formula	symmetry	system	theory	remark	result
lanthanum palladium gold silicide (La₂Pd₄AuSi₃)	P4̄m2	-	r2SCAN	-	avg. Bader vol. (La) 20.9 Å³; avg. Bader vol. (Pd) 20.1 Å³; avg. Bader vol. (Au) 21.0 Å³; avg. Bader vol. (Si) 15.9 Å³
lanthanum yttrium phosphide (La₃YP₄)	Cmmm	-	r²SCAN+rVV10	-	elastic constant C11 145 GPa; elastic constant C12 29.2 GPa; elastic constant C13 67.1 GPa; elastic constant C22 184 GPa; elastic constant C23 29.1 GPa; elastic constant C33 145 GPa
potassium tantalum aluminum oxide (K₂TaAlO₆)	P4/mmm	P4/mmm chemical order, 33% hetero-pairs	PBEsol+SOC	doubtful	electronic DOS in a window of about ±0.4 eV centered on the Fermi energy 0.630 states/eV per atom
LaYCu₂Ni₂ intermetallic	P3̄m1	-	HSE06	doubtful: it includes the strain energy of another functional's geometry	ΔEf -0.28 eV per atom
cubic ZnS (110) on PbTe (110)	-	-	r²SCAN+rVV10 with HSE06 band edges	-	VBM of ZnS relative to PbTe -1.13 eV; CBM of ZnS relative to PbTe 1.89 eV
molybdenum nitride (MoN)	P6₃/mmc	-	r2SCAN	-	ħω_p 6.8 eV; rms Fermi velocity 0.72 ×10⁶ m/s; logarithmic moment ωln of the Eliashberg function 26 meV; Allen–Dynes root-mean-square phonon frequency ω2 35 meV; λ⟨(ħω)²⟩ 950 meV²; phonon energy at which the cumulative electron-phonon coupling λ(ω) reaches half its total 22 meV
calcium mercury antimonide (Ca₃Hg₃Sb₄)	I4̄3d	-	HSE06	-	theoretical direct gap Eg^dir 0.90 eV; theoretical fundamental gap including spin–orbit effects 0.49 eV
lithium actinium iron oxide (LiAc₂FeO₆)	Fm3̄m	-	r²SCAN+U	-	electron band mass 1.60 m_e
FeCo₅Pt₁₂ intermetallic	Cmmm	-	r2SCAN	-	bulk resistivity times mean free path along the axis where the product is largest 15.4 ×10⁻¹⁶ Ω m²; transport spin polarization Pt 56 %
strontium gallium phosphide (Sr₃GaP₃)	Cmce	-	r²SCAN+SOC	The undoped crystal's own electrons and holes change the coefficient by 10 μV/K or more up to 10¹⁸ per cm³ at 900 K, and the second set's often at heavier doping and lower temperature too. Those values hang on the gap, and on giving electrons and holes the same relaxation time. r2SCAN usually makes a gap too narrow. HSE06 gives these bands a gap of 1.37 eV	600 K thermoelectric power (TEP) without doping -268 uV/K; 900 K thermoelectric power (TEP) without doping -258 uV/K
Hf2Pd2Au	Cmcm	-	r2SCAN	-	Hf-site field-gradient asymmetry parameter 0.89; Hf quadrupolar coupling constant CQ (absolute value) 475 MHz; Hf NQR frequency ν_NQR (highest line) 93.1 MHz; palladium electric field gradient (Vzz) -4.24 ×10²¹ V/m²; Pd-site field-gradient asymmetry parameter 0.11
Ru (101̄0) contact to Bi₂Se₃ monolayer	-	-	r²SCAN+rVV10	the sheet didn't stay whole	ideal work of separation (unrelaxed) 4.235 J/m²; interfacial spacing 1.667 Å; work function Φ of the contact 4.876 eV; vacuum level with the sheet relative to that without it 0.271 eV
niobium oxide (NbO₂)	P2₁/c	(0 0 1) surface, O termination above O and Nb	r2SCAN	-	μ_loc (topmost Nb atoms) 0.45 Bohr magnetons
ordered K₀.₅Na₀.₅AlH₄	R3̄m	-	r2SCAN	-	Na quadrupolar coupling constant CQ (absolute value) 1.55 MHz; Na NQR frequency ν_NQR (highest line) 0.775 MHz; aluminum electric field gradient (Vzz) 0.025 ×10²¹ V/m²; Al-site field-gradient asymmetry parameter 0.00; Al quadrupolar coupling constant CQ (absolute value) 0.088 MHz; Al NQR frequency ν_NQR (highest line) 0.026 MHz
Sr2IrPdAl4	Amm2	-	r2SCAN	-	ε2 at 0.5 eV excluding the intraband (Drude) term 57; ε2 at 0.75 eV excluding the intraband (Drude) term 44; ε2 at 1 eV excluding the intraband (Drude) term 26; ε2 at 1.25 eV excluding the intraband (Drude) term 21; ε2 at 1.5 eV excluding the intraband (Drude) term 16; ε2 at 2 eV excluding the intraband (Drude) term 8.3
OsGa₃ intermetallic	P4₂/mnm	-	r2SCAN	-	n(Os 5d) per atom summed over filled states 7.2; occupied Os 5d band centre relative to the VBM -2.56 eV; n(Ga 4s) per atom summed over filled states 1.1; occupied Ga 4s band centre relative to the VBM -6.02 eV; n(Ga 4p) per atom summed over filled states 1.9; occupied Ga 4p band centre relative to the VBM -3.45 eV
Au₈Al intermetallic	I4/mmm	-	r2SCAN	-	avg. Bader vol. (Au) 18.4 Å³; avg. Bader vol. (Al) 7.7 Å³
Li₂Al₂CrSbO₈	Cm	-	r²SCAN+U	-	average Bader charge of Li 0.89 e; average Bader charge of Al 2.58 e; average Bader charge of Cr 1.85 e; average Bader charge of Sb 3.05 e; average Bader charge of O -1.48 e
cesium bismuth molybdenum oxide (Cs₅BiMo₄O₁₆)	C2/c	-	r2SCAN	-	bismuth electric field gradient (Vzz) -22.1 ×10²¹ V/m²; Bi-site field-gradient asymmetry parameter 0.30; Bi quadrupolar coupling constant CQ (absolute value) 225 MHz; Bi NQR frequency ν_NQR (highest line) 37.3 MHz
Zr₂PdZn₁₆ intermetallic	R3m	-	r2SCAN	-	average interband ε₂ between 800 and 2500 nm 42
zirconium oxide (Zr₃O)	R3̄c	(112̄0) surface	r²SCAN+rVV10	-	surface energy γ 2.15 J/m²
barium aluminum protactinium sulfide (Ba₂AlPaS₆)	Fm3̄m	-	r²SCAN+SOC	-	valence-band split-off energy 0.046 eV; spin splitting of the valence band 0.00 meV; spin-splitting coefficient αVB 0.00 eV Å; SOC-induced conduction-band spin splitting 0.00 meV; spin-splitting parameter α of the conduction band 0.00 eV Å
PtTe contact to MoSSe monolayer (Se side down)	-	-	r²SCAN+rVV10 with HSE06 band edges	this method failed a lab check: a barrier's change between two contacts, against spectra	Schottky barrier Φn 1.16 eV; Schottky barrier Φp 0.787 eV
Cu2WO4	P-1	interstitial H	DD-RSH-CAM	-	(1+/0) CTL above the VBM 1.69 eV; (1+/0) CTL below the CBM 1.54 eV; (0/1-) CTL above the VBM 2.98 eV; (0/1-) CTL below the CBM 0.26 eV